hexagonal SiGe (space group P63mc), neutral silicon vacancy (site 1 of 2), periodic cell with 32 atoms
functional: HSE06
remark: doubtful: the moment doesn't fit the electron count, so bands are partly filled on this k-mesh
calculated highest occupied to lowest unoccupied eigenvalue gap: 0.000 eV
net magnetic moment of the simulation cell (spin only): 1 μB
largest local magnetic moment (spin contribution): 0.189 μB